CsMnCl4 [P4/mbm, no. 127]; r2SCAN+U+rVV10; magnetic moment per formula unit 0.00 μB